Simulation summary

Task: estimate the r²SCAN+rVV10 result for copper(II) sulfide (CuS) [R-3m, no. 166].
Answer: total magnetic moment 0.00 μB/formula unit

Task: estimate the r²SCAN+rVV10 result for In4Se5S [Imma].
Answer: total magnetic moment 0.00 μB/formula unit

Task: estimate the DFT-r2SCAN result for ThNi2H6 [P6/mmm].
Answer: total magnetic moment 0.00 μB/formula unit

Q: What does r²SCAN+rVV10 give for intermetallic HfZr3 [Pm-3m, no. 221]?
A: The total magnetic moment is 0.00 μB/formula unit.

Q: What does DFT-r2SCAN give for CaAl3AmO7 (calcium aluminum americium oxide) [P21, no. 4]?
A: The total magnetic moment is 6.0 μB/formula unit.

Q: What does DFT-r2SCAN give for YMn2O6 [P-31m]?
A: The total magnetic moment is 5.00 μB/formula unit.

Q: What does DFT-r2SCAN give for Ba5Sc2Ru2O13 (barium scandium ruthenium oxide) [Cmcm, no. 63]?
A: The total magnetic moment is 0.00 μB/formula unit.

Q: What does DFT-r2SCAN give for La4MgSi3O13 [P63, no. 173]?
A: The total magnetic moment is 0.00 μB/formula unit.

Task: estimate the DFT-PBEsol result for CrNbS4 (chromium niobium sulfide) [Cmmm, no. 65] (remark: another spin order may be lower).
Answer: total magnetic moment 2.45 μB/formula unit

Task: estimate the rev-vdW-DF2 result for ScTe2 [P-3m1].
Answer: total magnetic moment 0.00 μB/formula unit

Task: estimate the DFT-r2SCAN result for intermetallic TiMnRh2 [P4/mmm, no. 123].
Answer: total magnetic moment 4.86 μB/formula unit

Q: What does DFT-r2SCAN give for intermetallic Ti3CoOsCu [P3m1, no. 156]?
A: The total magnetic moment is 0.59 μB/formula unit.

Q: What does DFT-HSE06 give for BaCaAgIO6 [Cm]?
A: The total magnetic moment is 0.00 μB/formula unit.

Q: What does DFT-PBEsol give for TlBa2BiO6 (thallium barium bismuth oxide) [Fm-3m, no. 225]?
A: The total magnetic moment is 0.00 μB/formula unit.

Task: estimate the r²SCAN+rVV10 result for Al5C3N [P63mc, no. 186].
Answer: total magnetic moment 0.00 μB/formula unit

Q: What does PBE0 give for ytterbium titanate (Yb2Ti2O7) [Fd-3m, no. 227]?
A: The total magnetic moment is 2.00 μB/formula unit.

Q: What does rev-vdW-DF2+SOC give for intermetallic MoCoNi [P3m1, no. 156] (remark: another spin order may be lower)?
A: The total magnetic moment is 0.78 μB/formula unit.

Q: What does DFT-PBEsol give for intermetallic HfVNiRh5 [P4/mmm, no. 123]?
A: The total magnetic moment is 0.00 μB/formula unit.

Task: estimate the r²SCAN+rVV10 result for chalcopyrite AgGaS2 [I-42d].
Answer: total magnetic moment 0.00 μB/formula unit

Q: What does DFT-r2SCAN give for cubic elpasolite Cs2KYF6?
A: The total magnetic moment is 0.00 μB/formula unit.

Q: What does r²SCAN+U give for LiWF6 (lithium tungsten fluoride) [P-1, no. 2] (remark: the magnetic order is undecided)?
A: The total magnetic moment is 1.00 μB/formula unit.

Q: What does DFT-r2SCAN give for MgIn2O4 [P4122]?
A: The total magnetic moment is 0.00 μB/formula unit.

Task: estimate the mBEEF result for TiInAl2N4 (titanium indium aluminum nitride) [Pm, no. 6] (remark: another spin order may be lower).
Answer: total magnetic moment 0.90 μB/formula unit

Task: estimate the WC result for FeAs [Fm-3m] (remark: not the ground state).
Answer: total magnetic moment 2.32 μB/formula unit